trigonal Ba₃CdO₉Tc₂ (space group P3̄m1) was studied in r²SCAN, where its mean Bader basin volume V_Bader of Ba equals 21.8 Å^3, its mean Bader basin volume V_Bader of Cd equals 12.7 Å^3, its mean Bader basin volume V_Bader of Tc equals 9.6 Å^3 and its mean Bader basin volume V_Bader of O equals 12.4 Å^3. A dilute solid solution of manganese in cubic ordered W₀.₈₇₅Mo₀.₁₂₅ (space group Im3̄m) was studied in r²SCAN (remark: it replaces W), where its solution energy at the solubility limit equals 0.51 eV, its solute misfit volume equals -2.2 Å³ per solute atom and its magnetic moment m of the solute equals 3.3 μ_B. Within r2SCAN + spin-orbit coupling, KAuZrS3 (space group P21/m) is found to have a spin-orbit-induced spin splitting in the valence band of 0.00 meV, a spin-splitting coefficient αVB of 0.00 eV Å, a spin splitting ΔCB of 0.00 meV and a k-linear conduction-band spin-splitting coefficient of 0.00 eV Å. the (001) tetragonal Cu₂LiNbS₄ surface (space group I4̄) was studied in r²SCAN (remark: may be polar), where its specific surface energy equals 0.51 J m⁻². Within r²SCAN, trigonal P₂S₇Tb₈ (space group P3̄1m) is found to have a formation energy from the elements of -2.29 eV atom⁻¹. Within HSE, rhombohedral cadmium hafnate (space group R32) (R3 order with 12% unlike pairs) is found to have a theoretical bandgap energy of 2.30 eV. Ca migration by the interstitial mechanism in GaN (space group P63mc) (wurtzite, charge +2) was studied in r²SCAN, where its migration barrier in the (0 0 1) plane equals 1.31 eV and its upper bound on the 3D migration barrier equals 1.91 eV. Within r²SCAN, monoclinic F₅KNaY (space group C2/c) is found to have a Bader partial charge averaged over K sites of 0.91 e, a Bader partial charge averaged over Na sites of 0.90 e, a Bader partial charge averaged over Y sites of 2.38 e and a Bader partial charge averaged over F sites of -0.84 e. A N substitutional on O (N_O) in monoclinic Ga₄O₈Si (space group C2/m) (site 4i at 0.35 0 0.54, in the growth that favours it most) was studied in r2SCAN with HSE06 band edges, where its energy of defect formation with the Fermi level at the gap centre equals 2.13 eV. Within r2SCAN+rVV10, monoclinic PdRhSe₄ (space group P2/m) is found to have a principal EFG component Vzz at the Rh site of 3.46 ×10²¹ V/m² and an EFG asymmetry (Rh) of 0.06. Within r²SCAN, monoclinic La₆Pt₂Rh (space group P2₁/c) is found to have a theoretical band gap in the presence of spin-orbit coupling of 0.00 eV. Within SCAN0, rhombohedral CdS₄Sb₂ (space group R3̄m) is found to have a theoretical Eg (direct) of 2.033 eV.